Simulation summary

The (010) surface of In2AlSb3 (Imm2) (20.3 Å film) was studied in DFT-PBEsol, where its surface ionization energy equals 4.60 eV. Within r²SCAN+SOC, the rhombohedral In1 Sc1 Se2 (11-20) surface (R3m, no. 160) (film thickness 5.7 Å) is found to have a surface ionization energy of 4.97 eV. the triclinic O12 S3 V1 (001) surface (P-1, no. 2) (O termination above 2 O, from the bulk band edges) was studied in DFT-HSE06 (remark: The electron affinity lies outside the usual range, so it may be wrong), where its surface ionization energy equals 9.95 eV. Within DFT-HSE06, the orthorhombic Cs1 Dy1 Se3 Zn1 (011) surface (Cmcm, no. 63) (Zn termination above Se, Se, Se and Cs, from the bulk band edges) (remark: 4f levels left out) is found to have a surface ionization energy of 5.63 eV. Within WC, the (0001) surface of BaAu3Bi3 (P63/m) (7.2 Å film) is found to have a surface ionization energy of 3.63 eV. the orthorhombic As3 In5 S3 (010) surface (Pmm2, no. 25) (InAs termination above InS, from the bulk band edges) was studied in DFT-HSE06, where its surface ionization energy equals 5.44 eV. Within HSEsol, the orthorhombic Gd1 Li1 O2 (001) surface (Pnma, no. 62) (film thickness 7.9 Å) is found to have a surface ionization energy of 5.24 eV. Within DFT-HSE06, the (010) surface of AgFeV2O7 (P-1) (ending in O over AgFeO2, O and O, from the bulk band edges) is found to have a surface ionization energy of 7.10 eV. the tetragonal Ba2 Cu3 O6 Tm1 (101) surface (P4/mmm, no. 123) (CuO termination above Ba, from the bulk band edges) was studied in DFT-r2SCAN (remark: 4f levels left out), where its surface ionization energy equals 3.70 eV. The (010) facet of lapieite (CuNiSbS3) (film thickness 3.7 Å) was studied in r²SCAN+SOC, where its surface ionization energy equals 5.33 eV. The (20-1) surface of La2O(CN2)2 (C2/c) (ending in La over N, from the bulk band edges) was studied in DFT-r2SCAN, where its surface ionization energy equals 4.76 eV. The neutral oxygen vacancy (next to 2 Pt and 1 Sn) in a sheet of O4 Pt1 Sn1 (36-site supercell) was studied in MS-B86bl, where its ionization energy equals 6.99 eV. Within DFT-r2SCAN, the rhombohedral calcium zirconate (10-11) surface (R-3c, no. 167) (half a layer of CaO termination above O, from the bulk band edges) is found to have a surface ionization energy of 6.02 eV. the monoclinic Ba1 F7 Nb1 (010) surface (P2_1/m, no. 11) (F termination above F and BaNbF3, from the bulk band edges) was studied in DFT-HSE06, where its surface ionization energy equals 10.68 eV. Within DFT-r2SCAN, the tetragonal Cd1 Cu2 S4 Si1 (103) surface (I-42m, no. 121) (Cu termination above S, from the bulk band edges) is found to have a surface ionization energy of 5.29 eV. The (100) facet of urusovite CuAlO(AsO4) (Cu termination above O, from the bulk band edges) was studied in DFT-HSE06, where its surface ionization energy equals 9.21 eV.